Simulation summary

- non-crystalline Ta–Zr–O (25.6 at.% Ta, 3.5 at.% Zr and 70.9 at.% O): r2SCAN+rVV10 (remark: a learned potential made the glass; this method failed its lab check; its conductivities tend to be low) harmonic (Allen-Feldman) thermal conductivity at 100 K 0.364 W m⁻¹ K⁻¹, harmonic (Allen-Feldman) thermal conductivity at 150 K 0.489 W m⁻¹ K⁻¹, harmonic (Allen-Feldman) thermal conductivity at 200 K 0.579 W m⁻¹ K⁻¹, harmonic (Allen-Feldman) thermal conductivity at 250 K 0.646 W m⁻¹ K⁻¹, harmonic (Allen-Feldman) thermal conductivity at 400 K 0.761 W m⁻¹ K⁻¹, harmonic (Allen-Feldman) thermal conductivity at 500 K 0.800 W m⁻¹ K⁻¹
- Rb3CaSn2Br9 (P-3m1): r2SCAN+rVV10 hole effective mass in the ab plane 0.59 m_e, hole effective mass along [001] 0.41 m_e
- PrH2Br (R-3m): r2SCAN+rVV10 electron effective mass m_n* (density of states) 3.0 m_e, N_c at 300 K 1.3e+20 per cm³, spacing of the two lowest CBs 0.23 eV, m_h* 0.29 m_e, m*_DOS,h 0.75 m_e, N_V (300 K) 1.6e+19 per cm³
- Ag2ZnSnTe2S2 (Fmm2): r2SCAN + spin-orbit coupling (remark: The undoped crystal's own electrons and holes change the coefficient by 10 μV/K or more up to 10²⁰ per cm³ at 300 K, up to 10²⁰ at 600 K and up to 10²⁰ at 900 K, and the second set's often at heavier doping and lower temperature too. Those values hang on the overlap, and on giving electrons and holes the same relaxation time. r2SCAN can close a real gap. HSE06 gives these bands a gap of 0.24 eV) intrinsic electrical conductivity in the a direction divided by the relaxation time at 300 K 3.6 ×10¹⁸ per Ω m s, intrinsic electrical conductivity in the a direction divided by the relaxation time at 600 K 8.8 ×10¹⁸ per Ω m s, intrinsic electrical conductivity in the a direction divided by the relaxation time at 900 K 17 ×10¹⁸ per Ω m s, intrinsic electrical conductivity in the b direction divided by the relaxation time at 300 K 2.4 ×10¹⁸ per Ω m s, intrinsic electrical conductivity in the b direction divided by the relaxation time at 600 K 5.2 ×10¹⁸ per Ω m s, intrinsic electrical conductivity in the b direction divided by the relaxation time at 900 K 9.4 ×10¹⁸ per Ω m s
- Rb2Te5 (C2/m), conduction electrons: HSE06 + spin-orbit coupling thermoelectric power (TEP) at 900 K with doping of 1e+18 per cubic centimetre -447 μV K⁻¹, thermoelectric power (TEP) at 900 K with doping of 1e+19 per cubic centimetre -470 μV K⁻¹, thermoelectric power (TEP) at 900 K with doping of 1e+20 per cubic centimetre -279 μV K⁻¹, thermoelectric power (TEP) at 900 K with doping of 1e+21 per cubic centimetre -93 μV K⁻¹
- Rb2SCl6 (Fm-3m), -0.5% uniaxial strain along [111]: r2SCAN meta-GGA ε_s 8
- IrCu2Zn6 (P-3m1): r2SCAN meta-GGA shear modulus μ 34.4 GPa, Young's modulus of elasticity 94.8 GPa, Poisson's ratio σ 0.38, ρ 9.88 g/cc, inverse volume compressibility 129 GPa, universal elastic anisotropy index 11
- (pentafluorophenyl)silver(I) (Cmcm), (100) surface plane, 2 F termination above 2 C, from the bulk band edges: r2SCAN+rVV10 surface ionization potential 6.6 eV